DFT results

Task: estimate the DFT (PBEsol) result for ZnTe [F-43m].
Answer: unit-cell volume (Z = 4) 223.2 Å³ and volume per atom 27.90 Å³

Task: estimate the PET-MAD-S 1.6 (machine-learned potential) result for antifluorite rubidium telluride.
Answer: unit-cell volume (Z = 4) 618.6 Å³

Task: estimate the r2SCAN meta-GGA result for LaRe4GeSi [Amm2].
Answer: unit-cell volume 249.2 Å³ and number of atoms in the cell 14

Task: estimate the r2SCAN meta-GGA result for ScNb5 [Cmmm].
Answer: unit-cell volume (Z = 2) 224.7 Å³